crystal	symmetry	functional	result
tetragonal TaMnPd₁₄	P4/mmm, #123	r²SCAN	field gradient Vzz (Ta) -5.77 ×10²¹ V/m²; field gradient's asymmetry (Ta) 0.00; quadrupole coupling size (Ta) 442 MHz; highest NQR line (Ta) 94.7 MHz; field gradient Vzz (Mn) -0.16 ×10²¹ V/m²; field gradient's asymmetry (Mn) 0.00
tetragonal GdLuCu₂O₂S₂	P4mm, #99	r²SCAN	field gradient Vzz (O) -1.18 ×10²¹ V/m²; field gradient's asymmetry (O) 0.97; quadrupole coupling size (O) 0.733 MHz; highest NQR line (O) 0.195 MHz
Y2ZnIn3	Pmm2	r²SCAN	field gradient Vzz (Zn) 3.57 ×10²¹ V/m²; field gradient's asymmetry (Zn) 0.10; quadrupole coupling size (Zn) 10.5 MHz; highest NQR line (Zn) 3.15 MHz
hexagonal Ba₂LaZn₆	P6/mmm, #191	r²SCAN	field gradient Vzz (Ba) -1.47 ×10²¹ V/m²; field gradient's asymmetry (Ba) 0.00; quadrupole coupling size (Ba) 8.38 MHz; highest NQR line (Ba) 4.19 MHz; field gradient Vzz (La) -10.7 ×10²¹ V/m²; field gradient's asymmetry (La) 0.00